DFT results

With HSE06 with spin–orbit coupling, we obtain for electrons in Ag2ZnO4 [I41/a] a highest power factor over relaxation time (300 K) of 26 ×10¹⁰ W/(m K² s), a highest power factor over relaxation time (600 K) of 35 ×10¹⁰ W/(m K² s) and a highest power factor over relaxation time (900 K) of 37 ×10¹⁰ W/(m K² s).
Calculations on valence-band holes in NbSiAs [P4/nmm] with r²SCAN with spin–orbit coupling (remark: The undoped crystal's own electrons and holes change the coefficient by 10 μV/K or more up to 10²¹ per cm³ at 300 K, up to 10²¹ at 600 K and up to 10²¹ at 900 K, and the second set's often at heavier doping and lower temperature too. Those values, of which some even have their sign reversed, hang on the overlap, and on giving electrons and holes the same relaxation time. r2SCAN can close a real gap. HSE06 gives these bands no gap) yield a highest power factor over relaxation time (300 K) of 3.1 ×10¹⁰ W/(m K² s), a highest power factor over relaxation time (600 K) of 3.1 ×10¹⁰ W/(m K² s) and a highest power factor over relaxation time (900 K) of 1.7 ×10¹⁰ W/(m K² s).
With r²SCAN with spin–orbit coupling, we obtain for valence-band holes in NaNbN2 [R-3m] a highest power factor over relaxation time (300 K) of 22 ×10¹⁰ W/(m K² s), a highest power factor over relaxation time (600 K) of 70 ×10¹⁰ W/(m K² s) and a highest power factor over relaxation time (900 K) of 120 ×10¹⁰ W/(m K² s).
With r²SCAN with spin–orbit coupling, we obtain for valence-band holes in half-Heusler TiPdSn (remark: The undoped crystal's own electrons and holes change the coefficient by 10 μV/K or more up to 10¹⁹ per cm³ at 600 K and up to 10²⁰ at 900 K, and the second set's often at heavier doping and lower temperature too. Those values, of which some even have their sign reversed, hang on the gap, and on giving electrons and holes the same relaxation time. HSE06 gives these bands a gap of 0.71 eV) a highest power factor over relaxation time (300 K) of 16 ×10¹⁰ W/(m K² s), a highest power factor over relaxation time (600 K) of 48 ×10¹⁰ W/(m K² s) and a highest power factor over relaxation time (900 K) of 79 ×10¹⁰ W/(m K² s).
Calculations on valence-band holes in BaCa(SO4)2 [P-3m1] with r²SCAN with spin–orbit coupling yield a highest power factor over relaxation time (300 K) of 10 ×10¹⁰ W/(m K² s), a highest power factor over relaxation time (600 K) of 19 ×10¹⁰ W/(m K² s) and a highest power factor over relaxation time (900 K) of 23 ×10¹⁰ W/(m K² s).
With HSE06 with spin–orbit coupling, we obtain for electrons in the conduction band of caesium hexafluorobromate (CsBrF6) [R-3] (remark: The electrons are so heavy that they may hop rather than move in bands, which the calculation assumes) a highest power factor over relaxation time (300 K) of 8.9 ×10¹⁰ W/(m K² s), a highest power factor over relaxation time (600 K) of 6.4 ×10¹⁰ W/(m K² s) and a highest power factor over relaxation time (900 K) of 4.8 ×10¹⁰ W/(m K² s).
Calculations on electrons in the conduction band of TiPtSi [Pnma] with HSE06 with spin–orbit coupling yield a highest power factor over relaxation time (300 K) of 5.2 ×10¹⁰ W/(m K² s), a highest power factor over relaxation time (600 K) of 8.1 ×10¹⁰ W/(m K² s) and a highest power factor over relaxation time (900 K) of 8.9 ×10¹⁰ W/(m K² s).
With r²SCAN with spin–orbit coupling, we obtain for electrons in Ag2P2O5F2 [C2/c] a highest power factor over relaxation time (300 K) of 3.0 ×10¹⁰ W/(m K² s), a highest power factor over relaxation time (600 K) of 8.2 ×10¹⁰ W/(m K² s) and a highest power factor over relaxation time (900 K) of 15 ×10¹⁰ W/(m K² s).
With HSE06 with spin–orbit coupling, we obtain for holes in MgHg2Cd2Te5 [I-4m2] a highest power factor over relaxation time (300 K) of 4.8 ×10¹⁰ W/(m K² s), a highest power factor over relaxation time (600 K) of 12 ×10¹⁰ W/(m K² s) and a highest power factor over relaxation time (900 K) of 20 ×10¹⁰ W/(m K² s).
With HSE06 with spin–orbit coupling, we obtain for valence-band holes in Zn2SnSiAs4 [I-4] a highest power factor over relaxation time (with a coefficient of at least 100 microvolt per K, 300 K) of 7.2 ×10¹⁰ W/(m K² s) and a highest power factor over relaxation time (with a coefficient of at least 100 microvolt per K, 600 K) of 30 ×10¹⁰ W/(m K² s).
Calculations on valence-band holes in La2Te4O11 [C2/c] with r²SCAN with spin–orbit coupling yield a highest power factor over relaxation time (900 K) of 9.2 ×10¹⁰ W/(m K² s).
Calculations on electrons in ilmenite-type TlSbO3 [R-3] with HSE06 with spin–orbit coupling yield a highest power factor over relaxation time (300 K) of 13 ×10¹⁰ W/(m K² s), a highest power factor over relaxation time (600 K) of 35 ×10¹⁰ W/(m K² s) and a highest power factor over relaxation time (900 K) of 59 ×10¹⁰ W/(m K² s).
Calculations on electrons in the conduction band of 2H-YCuO2 with r²SCAN with spin–orbit coupling yield a highest power factor over relaxation time (600 K) of 40 ×10¹⁰ W/(m K² s) and a highest power factor over relaxation time (900 K) of 65 ×10¹⁰ W/(m K² s).
With HSE06 with spin–orbit coupling, we obtain for electrons in MgCdZn2Se4 [I-42m] a highest power factor over relaxation time (300 K) of 1.6 ×10¹⁰ W/(m K² s), a highest power factor over relaxation time (600 K) of 4.3 ×10¹⁰ W/(m K² s) and a highest power factor over relaxation time (900 K) of 7.8 ×10¹⁰ W/(m K² s).
Calculations on electrons in Mg8ZnN6 [P63/mcm] with r²SCAN with spin–orbit coupling yield a highest power factor over relaxation time (300 K) of 1.8 ×10¹⁰ W/(m K² s), a highest power factor over relaxation time (600 K) of 4.9 ×10¹⁰ W/(m K² s) and a highest power factor over relaxation time (900 K) of 8.9 ×10¹⁰ W/(m K² s).
With r²SCAN with spin–orbit coupling, we obtain for electrons in BaHfN2 [P4/nmm] a highest power factor over relaxation time (with a coefficient of at least 100 microvolt per K, 600 K) of 15 ×10¹⁰ W/(m K² s) and a highest power factor over relaxation time (with a coefficient of at least 100 microvolt per K, 900 K) of 32 ×10¹⁰ W/(m K² s).
With HSE06 with spin–orbit coupling, we obtain for electrons in the conduction band of Mg3HgS4 [Pmn2_1] a highest power factor over relaxation time (300 K) of 2.1 ×10¹⁰ W/(m K² s), a highest power factor over relaxation time (600 K) of 5.8 ×10¹⁰ W/(m K² s) and a highest power factor over relaxation time (900 K) of 10 ×10¹⁰ W/(m K² s).
With HSE06 with spin–orbit coupling, we obtain for electrons in the conduction band of CuAuAl2Te4 [I-4] a highest power factor over relaxation time (with a coefficient of at least 100 microvolt per K, 300 K) of 1.4 ×10¹⁰ W/(m K² s).
Calculations on electrons in the conduction band of MgB2C2 [Cmce] with HSE06 with spin–orbit coupling yield a highest power factor over relaxation time (with a coefficient of at least 100 microvolt per K, 300 K) of 18 ×10¹⁰ W/(m K² s).
With r²SCAN with spin–orbit coupling, we obtain for valence-band holes in Al2SiO5 [Pnnm] a highest power factor over relaxation time (300 K) of 9.9 ×10¹⁰ W/(m K² s), a highest power factor over relaxation time (600 K) of 17 ×10¹⁰ W/(m K² s) and a highest power factor over relaxation time (900 K) of 18 ×10¹⁰ W/(m K² s).
Calculations on valence-band holes in selenium monosulfide (SeS) [P1] with HSE06 with spin–orbit coupling yield a highest power factor over relaxation time (with a coefficient of at least 100 microvolt per K, 300 K) of 15 ×10¹⁰ W/(m K² s).
With HSE06 with spin–orbit coupling, we obtain for electrons in the conduction band of CsBeF3 [Pnma] a highest power factor over relaxation time (300 K) of 3.0 ×10¹⁰ W/(m K² s), a highest power factor over relaxation time (600 K) of 8.8 ×10¹⁰ W/(m K² s) and a highest power factor over relaxation time (900 K) of 16 ×10¹⁰ W/(m K² s).
With HSE06 with spin–orbit coupling, we obtain for valence-band holes in NaSr2IO6 [P2_1/c] (remark: The holes are so heavy that they may hop rather than move in bands, which the calculation assumes) a highest power factor over relaxation time (600 K) of 9.9 ×10¹⁰ W/(m K² s) and a highest power factor over relaxation time (900 K) of 9.9 ×10¹⁰ W/(m K² s).
With HSE06 with spin–orbit coupling, we obtain for valence-band holes in pyrite-type platinum diphosphide a highest power factor over relaxation time (300 K) of 28 ×10¹⁰ W/(m K² s), a highest power factor over relaxation time (600 K) of 72 ×10¹⁰ W/(m K² s) and a highest power factor over relaxation time (900 K) of 120 ×10¹⁰ W/(m K² s).